crystal; method; remark; phonon thermal conductivity at 300 K [W/m·K]
Co₀.₆₆B₀.₂₈W₀.₀₆ metallic glass; r²SCAN; "a learned potential made the glass; this method failed its lab check"; 0.81
Co₀.₆₅Nb₀.₂Si₀.₁₅ metallic glass; r²SCAN; "a learned potential made the glass; this method failed its lab check"; 0.79
Co₀.₅₉Fe₀.₃P₀.₁₁ metallic glass; r²SCAN; "a learned potential made the glass; some cells are partly ordered; this method failed its lab check"; 0.96